First-principles data

orthorhombic Sr2HgAs2 (No. 72)
functional: r²SCAN
mass density: 5.94 g/cm³
energy relative to competing phases: 78 meV/atom
E_coh: 2.94 eV/atom

orthorhombic Cs2CdS2 (No. 72)
functional: r²SCAN
mass density: 4.16 g/cm³
E_coh: 2.87 eV/atom